{"compound": "C40 NbSi2", "space_group": "P6222, no. 180", "method": "r²SCAN", "unit-cell volume [Å³]": 130.8, "number of formula units Z": 3}